Computed values

According to PBEsol, Ca4Zr3O10 [I4/mmm, no. 139] has a cell volume V (34 atoms) of 473.1 Å³.
According to SevenNet-0 (machine-learned potential), Sc2TaNbO8 [P2, no. 3] has a cell volume V of 144.5 Å³ and a number of formula units Z of 1.
According to r2SCAN, WRh2 [Pnma, no. 62] has a unit cell volume (12 atoms) of 171.4 Å³ and a volume per atom of 14.28 Å³.
At the r2SCAN level, Ti3Ga4 [P2/m, no. 10] shows a unit cell volume (Z = 2) of 216.6 Å³ and a volume per atom of 15.47 Å³.
According to BEEF-vdW, TiPdIn [P-62m, no. 189] has a unit cell volume of 161.8 Å³ and a number of formula units Z of 3.
According to HSE06, CdGa4Sb4Se [Cm] has a conventional cell volume (Z = 2) of 579.6 Å³.
According to MACE-MPA-0 (machine-learned potential), La2Pt3Zn3 [Amm2] has a conventional cell volume of 331.1 Å³, a number of formula units Z of 2 and a volume per atom of 20.69 Å³.
According to PBEsol, MnCo2Pd [P4mm, no. 99] has a unit cell volume (4 atoms) of 49.05 Å³.
At the SevenNet-0 (machine-learned potential) level, Ta2CN [P-6m2, no. 187] shows a unit-cell volume (Z = 1) of 45.38 Å³ and a volume per atom of 11.35 Å³.
At the HISS level, Ta6NiPt [Pm-3, no. 200] shows a cell volume V (Z = 1) of 133.1 Å³.
According to r2SCAN, MgRh2B2 [I4/mmm, no. 139] has a unit cell volume of 116.0 Å³ and a number of atoms in the cell of 10.
At the PET-OMat-S (machine-learned potential) level, CdSnMgO3 [Pmm2, no. 25] shows a cell volume (Z = 2) of 219.0 Å³.
At the LDA level, PdCu3 [R-3m, no. 166] shows a volume of the unit cell (hexagonal axes, Z = 3) of 140.7 Å³.
At the PET-OMat-S (machine-learned potential) level, Cd2HgMnS4 [R3m, no. 160] (remark: not the ground state) shows a volume of the unit cell (hexagonal axes, Z = 3) of 607.0 Å³.
At the r2SCAN level, CsCa2Nb3O10 [P21/c] shows a unit cell volume of 457.0 Å³ and a number of formula units Z of 2.
According to LDA, Ge has a conventional cell volume of 182.1 Å³, a number of atoms in the cell of 8 and a volume per atom of 22.77 Å³.
At the PBE level, ordered Mg0.75Zn0.25Te [P-43m, no. 215] shows a unit cell volume (8 atoms) of 265.6 Å³ and a volume per atom of 33.21 Å³.
At the HSE06 level, YbNbO4 [I4_1/amd, no. 141] shows a unit-cell volume of 333.3 Å³, a number of atoms in the cell of 24 and a volume per atom of 13.89 Å³.
According to r²SCAN+rVV10, Cs2HgZn2SnTe6 [C2/c, no. 15] has a cell volume V (96 atoms) of 3613 Å³ and a volume per atom of 37.64 Å³.
At the r2SCAN level, LiMgSc5V2N8 [P3m1] shows a unit-cell volume of 178.0 Å³ and a number of formula units Z of 1.
According to PET-MAD-S 1.6 (machine-learned potential), Nb3Ga [Pm-3m, no. 221] has a unit cell volume (4 atoms) of 68.32 Å³.
According to r2SCAN, Al4SnGeTe2 [I-4] has a unit cell volume of 455.7 Å³ and a number of atoms in the cell of 16.
According to r2SCAN, tetragonal BaMoO4 has a cell volume of 401.9 Å³ and a number of formula units Z of 4.
According to LDA, Bi2Se3 [R-3c, no. 167] has a unit cell volume (hexagonal axes, Z = 6) of 920.7 Å³ and a volume per atom of 30.69 Å³.